Simulation summary

We ran MACE-MPA-0 (machine-learned potential) on Co5Ir3 [Pmm2] and found that its V/N is 12.4 Å^3/atom.
We ran r2SCAN + SOC on electron transport in ZnMg2N2 [C2/m] (remark: The undoped crystal's own electrons and holes change the coefficient by 10 μV/K or more up to 10¹⁸ per cm³ at 900 K, and the second set's often at heavier doping and lower temperature too. Those values hang on the gap, and on giving electrons and holes the same relaxation time. r2SCAN usually makes a gap too narrow. HSE06 gives these bands a gap of 1.71 eV) and found that its thermopower S with 1e+18 carriers/cm³ at 600 K is -395 μV K⁻¹, its thermopower S with 1e+19 carriers/cm³ at 600 K is -206 μV K⁻¹ and its thermopower S with 1e+20 carriers/cm³ at 600 K is -70 μV K⁻¹.
We ran DFT (r2SCAN) on fergusonite praseodymium niobate (calculated at 300 K) and found that its ω at 50% κph accumulation is 68 cm⁻¹ and its ω at 90% κph accumulation is 275 cm⁻¹.
When Al11Ir7Os3 [R3m] is calculated with DFT (r2SCAN), the net magnetic moment μ is 0.00 Bohr magnetons per atom.
When Se_Hg in HgMg2Se3 [Cc] is calculated with r2SCAN+rVV10 with HSE06 band edges (remark: further charges may be stable), the no. of unpaired e⁻ (charge +2) is 0.00, the no. of unpaired e⁻ (charge +1) is 1, the no. of unpaired e⁻ (charge 0) is 0.00 and the no. of unpaired e⁻ (charge -2) is 0.00.
We ran DFT (r2SCAN) on SnInMg6 [P-6m2] and found that its stiffness matrix element C11 is 74.0 GPa, its stiffness matrix element C12 is 34.8 GPa, its stiffness matrix element C13 is 30.9 GPa, its stiffness matrix element C33 is 73.5 GPa and its stiffness matrix element C44 is 13.0 GPa.
We ran r2SCAN with HSE06 band edges on Al on Hg's site in AgHg2AlS4 [I-42m] (in the growth that favours it most) and found that its formation energy E_f of the defect with charge +1 for a Fermi level at the top of the valence band is -1.07 eV and its formation energy E_f of the defect with charge 0 for a Fermi level at the top of the valence band is 0.49 eV.
When TlCuTe2 [I-42d] is calculated with hybrid DFT (HSE06), the V/N is 31.5 Å^3/atom.
We ran r2SCAN+U+rVV10 on OsTiO3 [R-3] and found that its calculated band gap is 0.73 eV.
We ran r2SCAN + SOC on IrMn2Ti3 [P4/mmm] and found that its Ir orbital moment for magnetization along the a axis is 0.014 Bohr magnetons.
We ran DFT (r2SCAN) on LaCa3Ge2 [Pmc21] and found that its formation enthalpy is -0.69 eV/atom.
We ran DFT (r2SCAN) on TcCeAsN [P4/nmm] and found that its per-atom electron population of the occupied As(4s) states is 1.6, its As 4s-band center vs. EF (occupied states) is -11.60 eV, its per-atom electron population of the occupied As(4p) states is 3.5, its As 4p-band center vs. EF (occupied states) is -3.80 eV, its per-atom electron population of the occupied N(2p) states is 3.6 and its N 2p-band center vs. EF (occupied states) is -2.77 eV.
We ran DFT (r2SCAN) on Ag3PtSr2 [Cm] and found that its V/N is 24.3 Å^3/atom.
We ran MACE-MPA-0 (machine-learned potential) on MnNiPt6 [I4/mmm] and found that its formation enthalpy is -0.19 eV/atom.
We ran DFT (r2SCAN) on Zr4C2BiAs [P-6m2] (remark: metallic, and in good metals electrons carry most of the heat) and found that its B/G ratio is 1.85, its longitudinal wave speed cL is 5.56 km s⁻¹, its shear-wave speed cs is 3.12 km s⁻¹, its mean acoustic wave velocity is 3.47 km s⁻¹, its characteristic Debye temperature Θ is 397 K and its minimal lattice thermal conductivity (k_min) is 0.97 W/(m K).
When the 193Ir Mössbauer spectrum of Ir2MgLa2 [C2/c] is calculated with DFT (r2SCAN), the Ir isomer shift δ (vs. Ir metal) is 1.83 mm/s.